Calculated properties

According to DFT (PBEsol), CoAl(11-20) (P3m1, #156) (slab thickness = 8.0 Å) has a total magnetic moment per atom of 0.55 Bohr magnetons per atom. According to DFT (r2SCAN), LaMgIn5 (P4/mmm) has an average volume per atom of 26.9 Å^3/atom. At the DFT (r2SCAN) level, Sn3Tc on amorphous Al2O3 (remark: a learned potential made the glass; this method failed a lab check: effective work function on HfO₂) shows a metal gate effective work function of 4.180 eV. According to DFT (r2SCAN), MgSiTeO6 (P-31c, #163) has a G-modulus of 90.0 GPa, a Young's modulus of 225 GPa, a Poisson's ratio σ of 0.25, a calculated density of 4.97 g/cm^3, a bulk modulus of elasticity of 137 GPa and a universal elastic anisotropy index of 0.77. At the DFT-LDA level, MoSi2C3 (I-4m2, #119) shows an average volume per atom of 11.0 Å^3/atom. According to r²SCAN+rVV10 with HSE06 band edges, Ag2SO4 (011) (Fddd) covered by SrZrO3 (001) (Pnma) has a valence band lineup (SrZrO3 measured from Ag2SO4) of 0.222 eV and a conduction band lineup (SrZrO3 measured from Ag2SO4) of 2.36 eV. At the hybrid DFT (HSE06) level, CuZn2GaTe4 (I-42m) shows a calculated minimum vertical gap between the valence and conduction bands of 1.75 eV. According to DFT (r2SCAN), CaY2HfO6 (R3, #146) has a ratio of bulk to shear moduli (K/G) of 2.14, a longitudinal sound velocity of 6.28 km/s, a transverse sound velocity of 3.37 km/s, a mean acoustic wave velocity of 3.76 km/s, a θD of 465 K and a κL,min of 1.2 W m⁻¹ K⁻¹. According to r²SCAN with spin–orbit coupling, p-type transport in LaInSe2 (Amm2, #38) (remark: The undoped crystal's own electrons and holes change the coefficient by 10 μV/K or more up to 10¹⁸ per cm³ at 300 K, up to 10¹⁹ at 600 K and up to 10²⁰ at 900 K, and the second set's often at heavier doping and lower temperature too. Those values hang on the gap, and on giving electrons and holes the same relaxation time. r2SCAN usually makes a gap too narrow. HSE06 gives these bands a gap of 0.32 eV) has a maximum S²σ/τ at 300 K of 5.1 ×10¹⁰ W/(m K² s), a maximum S²σ/τ at 600 K of 19 ×10¹⁰ W/(m K² s) and a maximum S²σ/τ at 900 K of 39 ×10¹⁰ W/(m K² s). At the DFT (r2SCAN) level, MgHfAgIn (P4mm, #99) shows a wavelength at the reflectance minimum of 490 nm and a reflectivity at the dip of 54 %. According to MACE-MPA-0 (machine-learned potential), SrPd2In (R-3m, #166) has a min. optical phonon freq. at Γ (imag. as negative) of 69.77 cm-1. According to DFT (r2SCAN), Yb3BiRu4O14 (R-3m, #166) has a magnetic polarization J of 0.029 T and an electron spin polarisation at εF of -17 %.